DFT results

r2SCAN+SOC gives a (010)-oriented surface of orthorhombic Ti2Zr2HfN5 in #71 (8.9 Å thin film) a calculated bandgap of 0.00 eV.
r²SCAN predicts that tetragonal Ga5ZnMg4 in #123 has a 450 nm reflectance of 73 %, a 550 nm reflectance of 74 %, a 633 nm reflectance of 90 % and a 650 nm reflectance of 91 %.
HSE12s gives a (010)-oriented surface of monoclinic SnPbSSe in #11 (4.2 Å thin film) a surface ionization potential of 5.19 eV.
r²SCAN gives a-Ta0.62Nb0.23Pd0.07B0.08 (remark: a learned potential made the glass; this method failed its lab check) a κ_tot at 100 K of 2.06 W/mK, a κ_tot at 150 K of 2.94 W/mK, a κ_tot at 200 K of 3.79 W/mK, a κ_tot at 250 K of 4.65 W/mK, a κ_tot at 400 K of 7.26 W/mK and a κ_tot at 500 K of 9.02 W/mK.
r²SCAN gives Y5MgZn6 in Immm a volume-normalised absorption cross-section of a small spherical particle in water over 400–700 nm of 15 μm²/μm³ and a volume-normalised absorption cross-section of a small spherical particle in water over 700–1350 nm of 7.6 μm²/μm³.
r²SCAN predicts that orthorhombic MnSi2 in #64 has a volume per atom of 13.0 A^3/atom.
HSE06 gives a tellurium monovacancy (V_Te) in tetragonal ZnCd3Te4 in #121 a (2+/0) transition level above the valence band of 0.91 eV and a (2+/0) transition level below the conduction band of 0.80 eV.
r²SCAN gives Pt3Sc deposited on amorphous ZrO2 (remark: a learned potential made the glass) a workfunction of the detached gate metal of 3.847 eV and an unrelaxed work of separation of 2.670 J/m2.
PBEsol+DMFT predicts that orthorhombic Co3NbTi2 in #38 has a highest long-lived on-site d-electron moment in the paramagnetic (PM) phase of 0.463 μB, a largest instantaneous d-shell magnetic moment of 1.756 μB and a quasiparticle mass renormalisation of 1.606.
r2SCAN+rVV10 predicts that monoclinic CeCaTl2S4 in #10 has a formation energy per atom of -1.55 eV per atom.
MACE-MPA-0 (machine-learned potential) gives rutile GeO2 in #136 (shear strain of +3.6% between the [001] and [100] directions) a lowest zone-center optical phonon frequency (negative if imaginary) of 158.6 cm⁻¹.
r2SCAN+rVV10 gives InHfTe2 in P-3m1 a bulk modulus of 38 GPa.
r²SCAN gives hexagonal PrP3O9·3H2O in #174 an elastic tensor component C11 of 66.8 GPa, an elastic tensor component C12 of 8.2 GPa, an elastic tensor component C13 of 41.0 GPa, an elastic tensor component C33 of 150 GPa and an elastic tensor component C44 of 15.1 GPa.
r²SCAN gives orthorhombic Al5As3Se3 in #25 (calculated at 600 K) a median mean free path of heat-carrying phonons of 44 nm, a median heat-carrier speed of 2.3 km/s and a median phonon lifetime (heat-carrying modes) of 18 ps.
r2SCAN+rVV10 predicts that HfSi (210) (Pnma)/Ta2Te3 (20-1) (C2/m) has a separation work of 0.72 J/m2, a shortest film–substrate distance of 2.87 Å and a ΔΦ (HfSi relative to Ta2Te3) of -0.60 eV.
r2SCAN+rVV10 predicts that In8As7P in F-43m has an electric field gradient V_zz at P of 0.00 ×10²¹ V/m².
r²SCAN predicts that rhombohedral RhNi8Y3 in #166 has an electric field gradient V_zz at Rh of -10.6 ×10²¹ V/m² and a rhodium electric field gradient (EFG) asymmetry parameter of 0.00.
r²SCAN predicts that rhombohedral AlInO3 in #148 has an In 5s electron count per atom (filled states) of 0.5, a mean energy of the filled indium 5s states measured from the valence band edge of -4.70 eV, an In 5p electron count per atom (filled states) of 0.7, a mean energy of the filled indium 5p states measured from the valence band edge of -3.10 eV, an Al 3p electron count per atom (filled states) of 0.7 and a mean energy of the filled aluminum 3p states measured from the valence band edge of -3.17 eV.
r2SCAN+rVV10 predicts that monoclinic C6H15NO4 in #5 has a m_e* of 4.80 m0.
r²SCAN gives orthorhombic Zn3Ti2Zr3 in #71 a spontaneous magnetization of 0.11 T and a spin polarisation P(E_F) of 20 %.
r²SCAN predicts that double perovskite TaScBa2O6 in #225 has a mean longitudinal optical phonon energy of 74 meV.
r²SCAN gives the nitrogen–lithium complex (N_O–Li_Zn) in wurtzite ZnO (remark: Li_Zn probably holds its hole too weakly here) a pair binding energy (Li_Zn′ + N_O^{×} ⇌ (Li_Zn-N_O)′, > 0 is attractive) of 0.11 eV.
r²SCAN predicts that BaRuIrGe2 in I-4m2 (remark: metallic, and in good metals electrons carry most of the heat) has a κ_e (Wiedemann–Franz, 300 K) of 30 W/mK, a bulk modulus divided by modulus of rigidity of 1.41, a longitudinal acoustic velocity of 4.00 km/s, a transverse acoustic velocity of 2.42 km/s, an average elastic wave velocity v_m of 2.67 km/s, a Debye temperature (Θ_D) of 288 K and a minimal lattice thermal conductivity (k_min) of 0.65 W/mK.
r2SCAN+rVV10 predicts that orthorhombic AlGaRb2Se4 in #70 has a m_e* of 0.66 m0.